First-principles data

Calculations on trigonal Sb₃Te₂S in P-3m1 with r2SCAN+rVV10 yield a volume of the conventional unit cell (12 atoms) of 363.0 Å³.